| Formula | Space group | Case | Functional | out-of-plane strain ε_⊥ for the (0001) orientation [%] |
|---|---|---|---|---|
| Pb₅Se₄Te | No. 166 | -1% biaxial strain in the (0001) plane | HSE06 hybrid DFT | 0.998 |
| Ti₃S₂Se₄ | No. 156 | -1% biaxial strain in the (0001) plane | r²SCAN+D3(BJ) | 0.575 |
| CrVZrN₃ (chromium vanadium zirconium nitride) | No. 156 | +1.5% biaxial strain in the (0001) plane | DFT (PBEsol) | -1.246 |
| Bi₅SbS₄Te₅ | No. 156 | +1% biaxial strain in the (0001) plane | HSE06+D3 | -1.021 |